Calculated properties

| formula | symmetry | system | method | result |
|---|---|---|---|---|
| Mg<sub>4</sub>RhCu | P4/mmm | - | r2SCAN | mean Mg Bader volume 7.3 Å^3; mean Rh Bader volume 38.3 Å^3; mean Cu Bader volume 35.1 Å^3 |
| Pd(SO<sub>4</sub>)<sub>2</sub> | C2/m | calculated at 600 K | r2SCAN+rVV10 | wavenumber below which modes carry 50% of the heat in a polycrystal with 100 nm grains 81 1/cm |
| Ti<sub>0.75</sub>Fe<sub>2.25</sub>AlC | Pm-3m | random solid solution | r2SCAN | formation energy from the elements -0.16 eV per atom |
| Gd<sub>4</sub>Al<sub>4</sub>O<sub>11</sub> | Pm | - | Boltzmann equation in r2SCAN | Wigner coherence term as a fraction of the total lattice thermal conductivity at room temperature (r2SCAN, Boltzmann transport) 9.52 %; mean phonon Γ/ω (r2SCAN, 300 K) 2.0 % |
| ScIn2AlO6 | R3 | - | r2SCAN | m* of holes parallel to the (001) plane 3.1 m0; c-axis hole mass m<sub>h</sub>,c 4.2 m0 |
| Fe<sub>2</sub>AlC | R-3m | double counting: fixed, bands: r2scan, kelvin: 600 | r2SCAN+DMFT at 600 K with a fixed double counting, paramagnetic | energy gap from paramagnetic DMFT 0.0 eV; maximum single-axis long-lived local moment of the paramagnetic phase from DMFT 0.57 μB; maximum root-mean-square z component of the instantaneous local moment in DMFT 1.77 μB |
| CaFe2B6 | Immm | - | r2SCAN | modulus of rigidity (G) 163 GPa; elastic modulus 386 GPa; ν 0.18; crystal density 4.49 g/cm3; K 201 GPa; universal anisotropy index A^U 0.33 |
| Mo3GaB3 | Imm2 | - | r2SCAN | mean atomic volume 11.4 Å^3/atom |
| W | P6/mmm | - | LDA | lowest Γ-point phonon frequency excluding acoustic modes (imaginary reported as negative) -200.4 1/cm |
| Ba<sub>2</sub>AgZn<sub>4</sub>Ga<sub>3</sub> | P-4m2 | - | r2SCAN | CIELAB lightness L* 81; a* (CIELAB colour) 0.00; CIELAB b* 5; CIELAB chroma 5 |
| Ti<sub>3</sub>Co<sub>3</sub>NiPtAl<sub>2</sub> | Cm | ε = -3.6% along [010], all other strain components zero | PBEsol+DMFT | maximum long-time d-shell magnetic moment in the paramagnetic phase 0.524 μB; maximum instantaneous local moment of a d shell 1.603 μB; mass enhancement factor 1.529 |
| Ca<sub>8</sub>Mg<sub>2</sub>Rh | C2/m | - | r2SCAN | formation energy from the elements -0.10 eV per atom |